Ca$_{2}$YAg$_{2}$ (P4/mbm, #127) / r²SCAN / shear modulus G 18.8 GPa / elastic modulus 49.3 GPa / Poisson's coefficient ν 0.31 / density 4.60 g/cm^3 / K 42.6 GPa / elastic anisotropy index Aᵁ 0.61
Sc2TaB6 (P6/mmm) / r²SCAN / shear modulus G 245 GPa / elastic modulus 547 GPa
Ni$_{9}$ZnSn$_{2}$ (P4/mmm, #123) / r²SCAN / shear modulus G 84.1 GPa / elastic modulus 220 GPa / Poisson's coefficient ν 0.30 / density 9.54 g/cm^3 / K 188 GPa / elastic anisotropy index Aᵁ 0.72
Ru3PdAl4 (Pmmm) / r²SCAN / shear modulus G 118 GPa / elastic modulus 298 GPa / Poisson's coefficient ν 0.26 / density 8.01 g/cm^3 / K 209 GPa / elastic anisotropy index Aᵁ 0.02
Sc$_{6}$AlSb$_{2}$ (P$\bar{6}$2m, #189) / r²SCAN / shear modulus G 41.8 GPa / elastic modulus 105 GPa / Poisson's coefficient ν 0.26 / density 4.28 g/cm^3 / K 73.2 GPa / elastic anisotropy index Aᵁ 0.05
Mg3HfTi2N6 (C2/m) / r²SCAN / shear modulus G 158 GPa / elastic modulus 379 GPa / Poisson's coefficient ν 0.20 / density 5.81 g/cm^3 / K 208 GPa / elastic anisotropy index Aᵁ 0.35
ThCoGa (P$\bar{6}$2m, #189) / r²SCAN / shear modulus G 46.0 GPa / elastic modulus 122 GPa / Poisson's coefficient ν 0.33 / density 10.8 g/cm^3 / K 117 GPa / elastic anisotropy index Aᵁ 0.15
Ru$_{3}$IrO$_{8}$ (Immm, #71) / r²SCAN / shear modulus G 108 GPa / elastic modulus 285 GPa
Cu$_{2}$FeGaTe$_{4}$ (I$\bar{4}$2m, #121) / r2SCAN+rVV10 / shear modulus G 21 GPa / elastic modulus 56 GPa
BaW4B4 (C2/m) / r²SCAN / shear modulus G 44 GPa / elastic modulus 109 GPa
YIr$_{4}$Zn$_{8}$ (I4/mmm, #139) / r²SCAN / shear modulus G 64.6 GPa / elastic modulus 169 GPa / Poisson's coefficient ν 0.31 / density 11.4 g/cm^3 / K 145 GPa / elastic anisotropy index Aᵁ 1.6
Li$_{2}$SrMg$_{2}$ (R$\bar{3}$m, #166) / r²SCAN / shear modulus G 11 GPa / elastic modulus 27 GPa
KAg$_{2}$Au$_{3}$ (P6/mmm, #191) / r²SCAN / shear modulus G 28 GPa / elastic modulus 76 GPa
YCrOTe$_{2}$ (C2/m, #12) / r²SCAN / shear modulus G 32.6 GPa / elastic modulus 84.0 GPa / Poisson's coefficient ν 0.29 / density 6.33 g/cm^3 / K 62.9 GPa / elastic anisotropy index Aᵁ 0.50
Zr$_{3}$Rh$_{2}$PdZnAl$_{2}$ (Amm2, #38) / r²SCAN / shear modulus G 52.0 GPa / elastic modulus 140 GPa / Poisson's coefficient ν 0.35 / density 7.59 g/cm^3 / K 152 GPa / elastic anisotropy index Aᵁ 1.3
Ni$_{2}$MnCl$_{6}$ (P$\bar{3}$m1, #164) / r2SCAN+U+rVV10 / shear modulus G 16 GPa / elastic modulus 40 GPa
Zr3Pd4Sb4 (Pm) / r²SCAN / shear modulus G 42.1 GPa / elastic modulus 112 GPa / Poisson's coefficient ν 0.33 / density 8.52 g/cm^3 / K 112 GPa / elastic anisotropy index Aᵁ 0.27
Y$_{7}$Ni$_{2}$Se$_{2}$ (Imm2, #44) / r²SCAN / shear modulus G 33.2 GPa / elastic modulus 84.9 GPa / Poisson's coefficient ν 0.28 / density 5.48 g/cm^3 / K 63.7 GPa / elastic anisotropy index Aᵁ 0.21
Bi$_{2}$In$_{3}$S$_{7}$ (Cmc2$_{1}$, #36) / r2SCAN+rVV10 / shear modulus G 16.0 GPa / elastic modulus 44.1 GPa / Poisson's coefficient ν 0.38 / density 5.57 g/cm^3 / K 59.1 GPa / elastic anisotropy index Aᵁ 0.35
Cr2AlC MAX phase (P63/mmc) / r²SCAN / shear modulus G 134 GPa / elastic modulus 317 GPa [experiment: shear modulus 116 GPa (211 MAX phase), Young's modulus 288 GPa (211 MAX phase)]
Zn3Al7 (C2/m) / r²SCAN / shear modulus G 33.1 GPa / elastic modulus 88.4 GPa / Poisson's coefficient ν 0.34 / density 4.09 g/cm^3 / K 89.6 GPa / elastic anisotropy index Aᵁ 0.02
KGdS2 (R-3m) / r2SCAN+rVV10 / shear modulus G 30.8 GPa / elastic modulus 76.1 GPa / Poisson's coefficient ν 0.23 / density 4.15 g/cm^3 / K 47.4 GPa / elastic anisotropy index Aᵁ 0.53
Ba$_{3}$Ca$_{2}$Ge$_{2}$N$_{6}$ (C2/c, #15) / r²SCAN / shear modulus G 30.9 GPa / elastic modulus 81.5 GPa / Poisson's coefficient ν 0.32 / density 5.07 g/cm^3 / K 72.8 GPa / elastic anisotropy index Aᵁ 0.67
Zr$_{3}$Ni$_{2}$In$_{3}$ (P$\bar{6}$2m, #189) / r²SCAN / shear modulus G 55.6 GPa / elastic modulus 144 GPa / Poisson's coefficient ν 0.30 / density 8.00 g/cm^3 / K 119 GPa / elastic anisotropy index Aᵁ 0.45
Fe2Zn (P-3m1) / r2SCAN+rVV10 / shear modulus G 67 GPa / elastic modulus 174 GPa
TmCoSi (Pnma) / r²SCAN / shear modulus G 70.4 GPa / elastic modulus 175 GPa / Poisson's coefficient ν 0.24 / density 8.85 g/cm^3 / K 112 GPa / elastic anisotropy index Aᵁ 0.66
Sc$_{3}$AsTe (P2$_{1}$/m, #11) / r²SCAN / shear modulus G 41.5 GPa / elastic modulus 105 GPa / Poisson's coefficient ν 0.27 / density 4.93 g/cm^3 / K 74.3 GPa / elastic anisotropy index Aᵁ 0.31
BaSr$_{2}$Pt (Cc, #9) / r²SCAN / shear modulus G 10.4 GPa / elastic modulus 26.1 GPa / Poisson's coefficient ν 0.26 / density 4.67 g/cm^3 / K 17.7 GPa / elastic anisotropy index Aᵁ 0.40
CoAl$_{3}$O$_{6}$ (R3, #146) / r2SCAN+U / shear modulus G 165 GPa / elastic modulus 408 GPa
Mg2CdZnSe4 (I-4) / r²SCAN / shear modulus G 19 GPa / elastic modulus 51 GPa
ScFeCo$_{4}$Al$_{2}$ (I4$_{1}$/amd, #141) / PBEsol / shear modulus G 87 GPa / elastic modulus 225 GPa
Ag$_{2}$ScInO$_{4}$ (P$\bar{3}$m1, #164) / r²SCAN / shear modulus G 35.2 GPa / elastic modulus 97.0 GPa / Poisson's coefficient ν 0.38 / density 6.40 g/cm^3 / K 127 GPa / elastic anisotropy index Aᵁ 6.8